DFT results

When Ca7W4O19 (space group C2/m) is calculated with HSE06, the total magnetic moment is 0.00 μB per formula unit. We ran HSE06 on CaAg2Te2 (space group P-3m1) and found that its total magnetic moment is 0.00 μB per formula unit.